{"formula": "Sr7AuTa32O88", "sg": "C2", "xc": "r2SCAN", "volume of the unit cell [Å³]": 3361, "number of formula units Z": 2}
{"formula": "Rb3W2O8", "sg": "P2/c", "xc": "r2SCAN", "unit cell volume (26 atoms) [Å³]": 502.1}
{"formula": "Sc4Al3", "sg": "P6/mmm, No. 191", "xc": "r2SCAN", "cell volume V [Å³]": 141.5, "number of atoms in the cell": 7}
{"formula": "ScInS2", "sg": "P63/mmc, No. 194", "xc": "HSE03", "unit cell volume (Z = 2) [Å³]": 180.9}
{"formula": "Sr3Pd3In", "sg": "Cmcm, No. 63", "xc": "r2SCAN", "cell volume (Z = 4) [Å³]": 740.9}
{"formula": "Mg(BF4)F", "sg": "C2/c, No. 15", "xc": "r2SCAN", "volume of the unit cell (Z = 4) [Å³]": 325.4}
{"formula": "Na2Mn(CO3)2", "sg": "R-3, No. 148", "xc": "r²SCAN+U", "volume of the conventional unit cell (hexagonal axes, Z = 3) [Å³]": 360.7, "volume per atom [Å³]": 10.93}
{"formula": "rock-salt PbSe", "xc": "PET-MAD-S 1.6 (machine-learned potential)", "unit cell volume (Z = 4) [Å³]": 236.7}
{"formula": "Co4NiSi10", "sg": "Immm, No. 71", "xc": "PBEsol", "volume of the conventional unit cell [Å³]": 376.5, "number of formula units Z": 2}
{"formula": "W3MoO12", "sg": "Pmm2, No. 25", "xc": "r2SCAN", "volume of the conventional unit cell [Å³]": 224.5, "number of formula units Z": 1}
{"formula": "ordered PbHf0.5Zr0.5O3", "sg": "P4/mmm, No. 123", "xc": "PBEsol", "unit-cell volume [Å³]": 140.8, "number of atoms in the cell": 10}
{"formula": "skutterudite PrRu4P12", "xc": "B3LYP", "unit cell volume [Å³]": 543.0, "number of atoms in the cell": 34, "volume per atom [Å³]": 15.97}
{"formula": "PdS6I2", "sg": "P-1, No. 2", "xc": "r²SCAN+rVV10", "volume of the conventional unit cell (9 atoms) [Å³]": 232.1, "volume per atom [Å³]": 25.79}
{"formula": "La8Rh5Ir", "sg": "I-4, No. 82", "xc": "r2SCAN", "cell volume (28 atoms) [Å³]": 727.4}
{"formula": "CdIn2SnO6", "sg": "R3, No. 146", "xc": "r²SCAN+D3(BJ)", "unit cell volume (hexagonal axes, 30 atoms) [Å³]": 382.0}
{"formula": "Ti3AlN", "sg": "Cmcm, No. 63", "xc": "SevenNet-0 (machine-learned potential)", "unit cell volume (20 atoms) [Å³]": 283.8, "volume per atom [Å³]": 14.19}
{"formula": "RbHf2TaO7", "sg": "Pnma, No. 62", "xc": "r²SCANh", "unit cell volume [Å³]": 687.7, "number of formula units Z": 4}
{"formula": "AgAlSeS", "sg": "I212121", "xc": "r²SCAN+rVV10", "cell volume V [Å³]": 360.2, "number of atoms in the cell": 16, "volume per atom [Å³]": 22.51}
{"formula": "Li3TaSe4", "sg": "P-43m, No. 215", "xc": "r2SCAN", "cell volume V [Å³]": 244.7, "number of formula units Z": 1}
{"formula": "CoCuAl2", "sg": "Imm2", "xc": "HSEsol", "volume of the unit cell [Å³]": 95.49, "number of atoms in the cell": 8, "volume per atom [Å³]": 11.94}
{"formula": "AgIn5", "sg": "P4/mmm", "xc": "r2SCAN", "unit cell volume [Å³]": 146.3, "number of atoms in the cell": 6, "volume per atom [Å³]": 24.38}
{"formula": "α-ZrSi", "xc": "r2SCAN", "conventional cell volume [Å³]": 141.3, "number of atoms in the cell": 8, "volume per atom [Å³]": 17.66}
{"formula": "CaAl2Si2-type BaMg2As2", "xc": "r²SCAN+D3(BJ)", "cell volume V (Z = 1) [Å³]": 132.3}
{"formula": "CsAg3Te2", "sg": "C2/m, No. 12", "xc": "r²SCAN+rVV10", "cell volume V (Z = 4) [Å³]": 705.1}